Calculated properties

Calculations on GaAlO3 (R32) (at 300 K) with r²SCAN yield a median free path (heat carriers) of 64 nm, a median speed (heat carriers) of 4.7 km/s and a median lifetime (heat carriers) of 13 ps.
With r2SCAN+rVV10, we obtain for disodium hexahydroxoplatinate (Na$_2$Pt(OH)$_6$) (P$\bar{3}$) (calculated at 300 K) a median free path (heat carriers) of 17 nm, a median speed (heat carriers) of 2.1 km/s and a median lifetime (heat carriers) of 7.4 ps.
Calculations on aluminium selenite (Al$_2$(SeO$_3$)$_3$) (P6$_3$/m) (calculated at 600 K) with r²SCAN yield a median free path (heat carriers) of 19 nm, a median speed (heat carriers) of 2.9 km/s and a median lifetime (heat carriers) of 5.6 ps.
Calculations on Lu3AlO6 (R-3) (at 300 K) with r²SCAN yield a median free path (heat carriers) of 130 nm, a median speed (heat carriers) of 2.9 km/s and a median lifetime (heat carriers) of 36 ps.
With r²SCAN, we obtain for RbLi6(BO3)2F (Pnma) (at 300 K) a median free path (heat carriers) of 4.5 nm, a median speed (heat carriers) of 2.2 km/s and a median lifetime (heat carriers) of 1.9 ps.
Calculations on Mo$_2$CaO$_4$ (Pmmn) (calculated at 300 K) with r2SCAN+U yield a median free path (heat carriers) of 49 nm, a median speed (heat carriers) of 3.2 km/s and a median lifetime (heat carriers) of 14 ps.
Calculations on SnCdCu$_2$Te$_2$S$_2$ (Fmm2) (calculated at 300 K) with r2SCAN+rVV10 yield a median free path (heat carriers) of 82 nm, a median speed (heat carriers) of 1.8 km/s and a median lifetime (heat carriers) of 38 ps.
With r2SCAN+rVV10, we obtain for spinel CdY$_2$Se$_4$ (calculated at 300 K) a median free path (heat carriers) of 99 nm, a median speed (heat carriers) of 2.0 km/s and a median lifetime (heat carriers) of 51 ps.
With r²SCAN, we obtain for Tm(SeO3)F (P21/c) (at 300 K) a median free path (heat carriers) of 26 nm, a median speed (heat carriers) of 2.3 km/s and a median lifetime (heat carriers) of 8.8 ps.
Calculations on Cu$_2$CaO$_3$ (Pmmn) (calculated at 600 K) with r²SCAN yield a median free path (heat carriers) of 6.9 nm, a median speed (heat carriers) of 2.8 km/s and a median lifetime (heat carriers) of 2.6 ps.
With r²SCAN, we obtain for Ba$_2$SiO$_2$S$_2$ (P2$_1$/m) (calculated at 600 K) a median free path (heat carriers) of 12 nm, a median speed (heat carriers) of 2.2 km/s and a median lifetime (heat carriers) of 5.4 ps.
Calculations on BaSeS$_3$ (Pnma) (calculated at 300 K) with r2SCAN+rVV10 yield a median free path (heat carriers) of 18 nm, a median speed (heat carriers) of 2.0 km/s and a median lifetime (heat carriers) of 8.0 ps.
With r²SCAN, we obtain for Hf$_2$La$_2$O$_5$Se$_2$ (I4/mmm) (calculated at 600 K) a median free path (heat carriers) of 19 nm, a median speed (heat carriers) of 2.4 km/s and a median lifetime (heat carriers) of 7.1 ps.
With r²SCAN, we obtain for ScCuNa$_2$F$_7$ (Pnma) (calculated at 300 K) a median free path (heat carriers) of 5.1 nm, a median speed (heat carriers) of 2.6 km/s and a median lifetime (heat carriers) of 1.8 ps.
Calculations on MgSr$_2$Sb$_2$ (Cmc2$_1$) (calculated at 600 K) with r2SCAN+rVV10 yield a median free path (heat carriers) of 11 nm, a median speed (heat carriers) of 1.8 km/s and a median lifetime (heat carriers) of 5.3 ps.
Calculations on GeAsTe (Pnna) (calculated at 300 K) with r2SCAN+rVV10 yield a median free path (heat carriers) of 38 nm, a median speed (heat carriers) of 1.5 km/s and a median lifetime (heat carriers) of 24 ps.
Calculations on PbCa$_3$H$_2$ (Cmcm) (calculated at 300 K) with r²SCAN yield a median free path (heat carriers) of 35 nm, a median speed (heat carriers) of 2.1 km/s and a median lifetime (heat carriers) of 17 ps.
With r²SCAN, we obtain for CuTlPO$_4$ (C2/c) (calculated at 300 K) a median free path (heat carriers) of 2.9 nm, a median speed (heat carriers) of 1.5 km/s and a median lifetime (heat carriers) of 3.2 ps.
Calculations on aluminium trifluoride (AlF$_3$) (Im$\bar{3}$) (calculated at 300 K) with r²SCAN yield a median free path (heat carriers) of 9.6 nm, a median speed (heat carriers) of 3.5 km/s and a median lifetime (heat carriers) of 3.2 ps.
With r2SCAN+rVV10, we obtain for VCuK$_2$S$_4$ (Fddd) (calculated at 300 K) a median free path (heat carriers) of 8.6 nm, a median speed (heat carriers) of 2.1 km/s and a median lifetime (heat carriers) of 4.4 ps.
With r2SCAN+rVV10, we obtain for MgCa$_4$Se$_5$ (R$\bar{3}$m) (calculated at 300 K) a median free path (heat carriers) of 17 nm, a median speed (heat carriers) of 2.4 km/s and a median lifetime (heat carriers) of 7.7 ps.
With r²SCAN, we obtain for ordered BeTe$_{0.75}$Se$_{0.25}$ (P$\bar{4}$m2) (calculated at 600 K) a median free path (heat carriers) of 50 nm, a median speed (heat carriers) of 2.2 km/s and a median lifetime (heat carriers) of 23 ps.
Calculations on MoCrAlO$_6$ (P4$_2$nm) (calculated at 600 K) with r2SCAN+U yield a median free path (heat carriers) of 21 nm, a median speed (heat carriers) of 4.3 km/s and a median lifetime (heat carriers) of 3.8 ps.
Calculations on TiMnSr$_4$O$_8$ (Cmmm) (calculated at 300 K) with r2SCAN+U yield a median free path (heat carriers) of 47 nm, a median speed (heat carriers) of 3.7 km/s and a median lifetime (heat carriers) of 12 ps.